First-principles data

1. AlNiPt2 (space group P4/mmm): DFT-PBEsol (remark: doubtful: the cell and its end members may not have kept one structure) alloy formation enthalpy from the P4/mmm parent compounds NiPt and AlPt -166.8 meV atom⁻¹